DFT results

We ran Boltzmann equation in r²SCAN+rVV10 on Tl2Hg3Te4 (space group C2/c) and found that its r2SCAN BTE mode-averaged phonon linewidth normalized by frequency at 300 K is 8.83 %.
We ran Boltzmann equation in r²SCAN+rVV10 on K3LiMg2Ge2O8 (space group Pca21) (temperature: 300) and found that its r2SCAN BTE mode-averaged phonon linewidth normalized by frequency at 300 K is 4.00 % and its fraction of the phonon thermal conductivity carried by interband tunneling at 300 K (r2SCAN BTE) is 45.00 %.
When HgIn4Te3 (space group P2/c) is calculated with Boltzmann equation in r²SCAN+rVV10, the r2SCAN BTE mode-averaged phonon linewidth normalized by frequency at 300 K is 7.51 %.